Simulation summary

When monoclinic Cu₂SiS₃ (Cc) (at 300 kelvin) is calculated with r²SCAN, the lattice thermal conductivity along the a axis is 4.9 W/(m K), the phonon thermal conductivity along b is 4.3 W/(m K) and the κL,c is 4.8 W/(m K). Measurements on it find a thermal conductivity of 1.2 W/(m K) (low-temperature allotrope, polycrystal, 298 K).

We ran r²SCAN on delta-Y2S3 (P21/m) (at 300 K) and found that its lattice thermal conductivity along the a axis is 2.7 W/(m K), its phonon thermal conductivity along b is 4.2 W/(m K) and its κL,c is 2.2 W/(m K).

When tetragonal CoGaCrO₄ (P4₁22) (at 300 kelvin) is calculated with r2SCAN+U, the κL is 26 W/(m K), the isotopically pure lattice thermal conductivity is 26 W/(m K), the polycrystalline lattice thermal conductivity (100 nm grain size) is 9.5 W/(m K), the phonon thermal diffusivity is 8.7 mm²/s, the volumetric heat capacity at constant volume is 2.95 MJ/(m³ K) and the heat-capacity-weighted anharmonic linewidth-to-frequency ratio in percent is 0.97.

When monoclinic Na₅AuO₄ (C2/m) (at 600 kelvin) is calculated with r²SCAN, the lattice thermal conductivity along the a axis is 3.4 W/(m K), the phonon thermal conductivity along b is 2.9 W/(m K) and the κL,c is 3.5 W/(m K).

When monoclinic Nb₂Te₃ (C2/m) (at 600 kelvin) is calculated with r2SCAN+rVV10 (remark: metallic, and in good metals electrons carry most of the heat; the lattice part leaves out scattering by electrons, so may be too high), the lattice thermal conductivity along the a axis is 0.96 W/(m K), the phonon thermal conductivity along b is 1.7 W/(m K) and the κL,c is 1.5 W/(m K).

We ran r²SCAN on Cu2ZnSiSe3S (Cm) (at 300 K) and found that its κL is 5.3 W/(m K), its isotopically pure lattice thermal conductivity is 5.3 W/(m K), its polycrystalline lattice thermal conductivity (100 nm grain size) is 2.2 W/(m K), its phonon thermal diffusivity is 2.8 mm²/s, its volumetric heat capacity at constant volume is 1.88 MJ/(m³ K) and its heat-capacity-weighted anharmonic linewidth-to-frequency ratio in percent is 2.4.

When trirutile iron tellurate (at 300 kelvin) is calculated with r2SCAN+U, the lattice thermal conductivity along the a axis is 18 W/(m K), the phonon thermal conductivity along b is 18 W/(m K) and the κL,c is 20 W/(m K).

We ran r²SCAN on monoclinic Ba₃Al₂N₄ (C2/c) (at 600 kelvin) and found that its κL is 1.4 W/(m K), its isotopically pure lattice thermal conductivity is 1.4 W/(m K), its polycrystalline lattice thermal conductivity (100 nm grain size) is 1.3 W/(m K), its phonon thermal diffusivity is 0.62 mm²/s, its volumetric heat capacity at constant volume is 2.23 MJ/(m³ K) and its heat-capacity-weighted anharmonic linewidth-to-frequency ratio in percent is 5.6.

We ran r²SCAN on hexagonal Na₃Ca₃AlP₄ (P6₃mc) (at 300 kelvin) and found that its lattice thermal conductivity along the a axis is 1.8 W/(m K), its phonon thermal conductivity along b is 1.8 W/(m K) and its κL,c is 2.1 W/(m K).

We ran r²SCAN on Y3AgO6 (P-1) (at 600 K) and found that its lattice thermal conductivity along the a axis is 4.7 W/(m K), its phonon thermal conductivity along b is 5.6 W/(m K) and its κL,c is 4.2 W/(m K).

When rhombohedral zirconium diselenide (R-3m) (at 300 kelvin) is calculated with r2SCAN+rVV10, the κL is 8.1 W/(m K), the isotopically pure lattice thermal conductivity is 8.2 W/(m K), the polycrystalline lattice thermal conductivity (100 nm grain size) is 4.5 W/(m K), the phonon thermal diffusivity is 5.4 mm²/s, the volumetric heat capacity at constant volume is 1.50 MJ/(m³ K) and the heat-capacity-weighted anharmonic linewidth-to-frequency ratio in percent is 2.3.

We ran r²SCAN on orthorhombic K₂PtS₂ (Immm) (at 300 kelvin) and found that its κL is 3.9 W/(m K), its isotopically pure lattice thermal conductivity is 3.9 W/(m K), its polycrystalline lattice thermal conductivity (100 nm grain size) is 2.9 W/(m K), its phonon thermal diffusivity is 2.4 mm²/s, its volumetric heat capacity at constant volume is 1.60 MJ/(m³ K) and its heat-capacity-weighted anharmonic linewidth-to-frequency ratio in percent is 2.0.